## SrGeSe2 (Pmc21)
r²SCAN+rVV10 results
mean on site force constant (Sr): 77 N/m
mean on site force constant (Ge): 100 N/m
mean on site force constant (Se): 90 N/m

## BaKB5O9 (P21/c)
DFT-r2SCAN results
mean on site force constant (K): 46 N/m
mean on site force constant (Ba): 112 N/m
mean on site force constant (B): 602 N/m
mean on site force constant (O): 415 N/m

## yttrium ruthenium oxide Y5Ru2O12 (C2/m)
DFT-r2SCAN results
mean on site force constant (Y): 220 N/m
mean on site force constant (Ru): 562 N/m
mean on site force constant (O): 193 N/m

## ZnLuPO (R-3m)
DFT-r2SCAN results
mean on site force constant (Lu): 180 N/m
mean on site force constant (Zn): 110 N/m
mean on site force constant (P): 169 N/m
mean on site force constant (O): 158 N/m

## LaMnOSe2 (C2/m)
DFT-r2SCAN results
mean on site force constant (La): 129 N/m
mean on site force constant (Mn): 138 N/m
mean on site force constant (O): 119 N/m
mean on site force constant (Se): 82 N/m

## FeCu2SiS4 (I-42m)
DFT-r2SCAN results
mean on site force constant (Cu): 71 N/m
mean on site force constant (Fe): 119 N/m
mean on site force constant (Si): 272 N/m
mean on site force constant (S): 174 N/m

## scandium tungsten nitride ScWN3 (P21/m)
DFT-r2SCAN results
mean on site force constant (Sc): 208 N/m
mean on site force constant (W): 685 N/m
mean on site force constant (N): 288 N/m

## Li2HgGeSe4 (I-42m)
r²SCAN+rVV10 results
mean on site force constant (Li): 51 N/m
mean on site force constant (Hg): 63 N/m
mean on site force constant (Ge): 216 N/m
mean on site force constant (Se): 117 N/m